Computed values

TiCaCl6 [R-3] by r2SCAN+U+rVV10 → total spin moment per formula unit 0.00 μB